Calculated properties

## V2GeC in P63/mmc
HSEsol results
cell volume V (8 atoms): 89.76 Å³

## hexagonal Ba₃Ca₄H₁₂BrCl in P-6, No. 174
DFT (r2SCAN) results
unit cell volume (Z = 1): 342.5 Å³

## GaSb in Fm-3m
PET-OMAD-S (machine-learned potential) results
unit-cell volume (Z = 4): 185.1 Å³

## Ge7Si2C in R3m
SOGGA results
unit cell volume (hexagonal axes, Z = 3): 590.1 Å³

## ilmenite zinc metastannate
SevenNet-0 (machine-learned potential) results
unit cell volume (hexagonal axes): 357.5 Å³
number of formula units Z: 6

## rhombohedral In₂B₃Sb₅ in R3m, No. 160
hybrid DFT (HSE06) results
unit cell volume (hexagonal axes): 708.6 Å³
number of atoms in the cell: 30

## cubic LiTaOsGe in F-43m, No. 216
MS2 results
conventional cell volume (16 atoms): 225.0 Å³
volume per atom: 14.06 Å³

## orthorhombic Li₁₄MnN₅ in Cmmm, No. 65
DFT (r2SCAN) results
unit cell volume (Z = 2): 439.2 Å³
volume per atom: 10.98 Å³

## tetragonal Zr₂Rh in I4/mmm, No. 139
DFT (r2SCAN) results
unit cell volume (6 atoms): 115.6 Å³
volume per atom: 19.26 Å³

## trigonal MoMnCo₂ in P3m1, No. 156
DFT (r2SCAN) results
unit cell volume: 150.1 Å³
number of atoms in the cell: 12
volume per atom: 12.51 Å³

## tetragonal ordered In₀.₅Al₀.₅P in P-4m2, No. 115
DFT-PBE results
unit cell volume: 93.69 Å³
number of atoms in the cell: 4

## monoclinic Cs₂SrPb₂Se₄ in C2/m, No. 12
hybrid DFT (HSE06) results
cell volume: 675.9 Å³
number of atoms in the cell: 18

## monoclinic ZrSe₄ in P2₁/m, No. 11
r2SCAN+rVV10 results
cell volume: 263.2 Å³
number of atoms in the cell: 10

## orthorhombic copper(I) tetrabromoaluminate in Cmmm, No. 65
PET-OMAD-S+D3(BJ) (machine-learned potential) results
cell volume V (Z = 2): 273.8 Å³

## monoclinic Re₄Si₇ in Cm, No. 8
BEEF-vdW results
unit cell volume (44 atoms): 609.0 Å³

## triclinic BiSb₃P₄S₄ in P1, No. 1
r2SCAN+D3(BJ) results
volume of the unit cell: 317.7 Å³
number of atoms in the cell: 12

## orthorhombic Co₂Sn₃Pb in Fmm2, No. 42
DFT-PBEsol results
cell volume V: 440.2 Å³
number of atoms in the cell: 24

## trigonal beryllium selenide in P-3m1, No. 164
SevenNet-l3i5+D3(BJ) (machine-learned potential) results
unit cell volume: 73.08 Å³
number of atoms in the cell: 4

## trigonal PtBi₆Te₂ in P-3m1, No. 164
r2SCAN+D4 results
unit cell volume: 287.3 Å³
number of formula units Z: 1

## tetragonal Y₂BiO₂ in I4/mmm, No. 139
HISS results
unit cell volume: 200.8 Å³
number of atoms in the cell: 10

## monoclinic Ag₅Ga₃ in C2/m, No. 12
hybrid DFT (HSE06) results
volume of the conventional unit cell: 276.4 Å³
number of atoms in the cell: 16

## rhombohedral Ca₂PBr in R-3m, No. 166
r2SCAN+rVV10 results
cell volume V (hexagonal axes, Z = 3): 320.0 Å³

## NaTl-type LiZn in Fd-3m
SevenNet-l3i5 (machine-learned potential) results
conventional cell volume: 234.9 Å³
number of formula units Z: 8

## tetragonal La₈Rh₅Au in I-4, No. 82
DFT (r2SCAN) results
cell volume (28 atoms): 744.8 Å³
volume per atom: 26.60 Å³